Compound & Symmetry & Theory & Result \\
\hline
tetragonal TmMn$_{4}$Al$_{8}$ & I4/mmm & r2SCAN meta-GGA & largest local spin moment inside an atomic sphere, neglecting 4f moments 2.69 Bohr magnetons; energy of the lowest competing magnetic order relative to the lowest altermagnetic order -74 meV per magnetic atom \\
monoclinic Pr$_{2}$Fe$_{2}$Si$_{2}$C & C2/m & r2SCAN meta-GGA & largest local spin moment inside an atomic sphere, neglecting 4f moments 1.64 Bohr magnetons \\
TbFeO3 & Pnma & r2SCAN+U & largest local spin moment inside an atomic sphere, neglecting 4f moments 3.93 Bohr magnetons; average spin splitting in the highest 1 eV of occupied states 0.017 eV; avg. spin splitting (CBM to CBM + 1 eV) 0.006 eV; energy of the lowest competing magnetic order relative to the lowest altermagnetic order 29 meV per magnetic atom \\